- ordered SnBr₀.₅Cl₁.₅ [No. 12]: r2SCAN+rVV10 shifted to the HSE06 gap direct absorption onset at α = 1 μm⁻¹ 3.55 eV, calculated onset energy in excess of the band gap Eg 0.28 eV, direct absorption onset at α = 10 μm⁻¹ 4.28 eV, direct optical absorption coefficient α at λ = 589 nm 0.00 per μm, ideal solar cell efficiency η (thickness L = 0.5 μm, direct absorption) 1.0 %